[DFT (r2SCAN)] Sr2TiRuO6 (space group P4/mmm), at 2 GPa (remark: doubtful): spin polarization ratio near the Fermi energy = -88.69 %, largest on-site spin moment = 1.102 Bohr magnetons
[DFT (PBEsol)] Nd2V2O7 (space group Fd-3m), -3% biaxial strain in the (001) plane: spin polarization ratio near the Fermi energy = 98.67 %, largest on-site spin moment = 2.850 Bohr magnetons, direction-averaged in-plane stress σip (positive for tension) = -10.38 GPa
[DFT (PBEsol)] Cu3Au-type MnZn3, (111) surface plane, t_film = 4.4 Å (remark: not the ground state; doubtful): spin polarization ratio near the Fermi energy = -52.10 %
[DFT (PBE)] Cd2Co3MgO6 (space group #8): spin polarization ratio near the Fermi energy = -88.37 %, largest on-site spin moment = 2.421 Bohr magnetons